Simulation summary

crystal	space group	functional	result
MoAlSi	C2	r²SCAN	cell volume 255.1 Å³; number of formula units Z 6
HfCuGeAs	P4/nmm	r²SCAN	unit cell volume (Z = 2) 130.8 Å³
titanium(III) nitride (TiN)	-	PBE+D2	unit cell volume (Z = 4) 76.23 Å³
TiVH2	P2/m	r²SCAN	unit cell volume (4 atoms) 34.76 Å³; volume per atom 8.690 Å³
Li₃Mn₅Ni₅Ge₅	I-4m2	r²SCAN	unit-cell volume 468.4 Å³; number of formula units Z 2
rock-salt scandium monosulphide	-	r²SCAN	volume of the conventional unit cell 141.3 Å³; number of atoms in the cell 8
CdAg3	C2/m	r²SCAN	volume of the unit cell (8 atoms) 144.1 Å³
Hf2NbVN4	Cm	PBEsol	conventional cell volume 170.2 Å³; number of atoms in the cell 16; volume per atom 10.64 Å³
C54 TiSi2	Fddd	LDA	unit cell volume 325.3 Å³; number of formula units Z 8; volume per atom 13.55 Å³
CuTiTaS4	Imma	r²SCAN	cell volume (28 atoms) 502.9 Å³
ZrSi₃C₂Ge₂	Pm	SevenNet-l3i5 (machine-learned potential)	unit cell volume 132.3 Å³; number of atoms in the cell 8
SiSn	P63mc	PBEsol	cell volume (4 atoms) 107.6 Å³